{"formula": "orthorhombic O2 Sr1 Zn1", "sg": "Pnma", "case": "partner: Pt(111), face: (0 0 1)", "xc": "r2SCAN+rVV10", "work of adhesion to Pt(111) by r2SCAN+rVV10 [J/m²]": 1.74}